Computed values

## Sr2CaAsN (Imma)
r²SCAN + SOC results
valence spin splitting: 0.00 meV
valence spin splitting coefficient α: 0.00 eV Å
conduction spin splitting: 0.00 meV
conduction spin splitting coefficient α: 0.00 eV Å

## Cu$_{2}$CeSr$_{2}$S$_{5}$ (C2/m)
r²SCAN + SOC results
valence spin splitting: 0.00 meV
valence spin splitting coefficient α: 0.00 eV Å
conduction spin splitting: 0.00 meV
conduction spin splitting coefficient α: 0.00 eV Å

## CsCaCO$_{3}$F (P-62m)
r²SCAN + SOC results
valence spin splitting: 0.00 meV
conduction spin splitting: 0.00 meV

## CsRb2F3 (Immm)
r²SCAN + SOC results
valence spin splitting: 0.00 meV
valence spin splitting coefficient α: 0.00 eV Å
conduction spin splitting: 0.00 meV
conduction spin splitting coefficient α: 0.00 eV Å

## AgBaAsS$_{3}$ (C2/m)
r²SCAN + SOC results
valence spin splitting: 0.00 meV
valence spin splitting coefficient α: 0.00 eV Å
conduction spin splitting: 0.00 meV
conduction spin splitting coefficient α: 0.00 eV Å

## C$_{8}$H$_{16}$N$_{2}$O$_{6}$ (P2$_{1}$/c)
r²SCAN + SOC results
valence spin splitting: 0.00 meV
valence spin splitting coefficient α: 0.00 eV Å
conduction spin splitting: 0.00 meV
conduction spin splitting coefficient α: 0.00 eV Å

## GaGeBr$_{5}$ (Cc)
r²SCAN + SOC results
valence spin splitting: 10 meV
valence spin splitting coefficient α: 0.21 eV Å
conduction spin splitting: 12 meV

## Sn$_{2}$SrCs$_{3}$Cl$_{9}$ (P-3m1)
r²SCAN + SOC results
valence spin splitting: 0.00 meV
valence spin splitting coefficient α: 0.00 eV Å
conduction split off energy: 0.45 eV
conduction spin splitting: 0.00 meV
conduction spin splitting coefficient α: 0.00 eV Å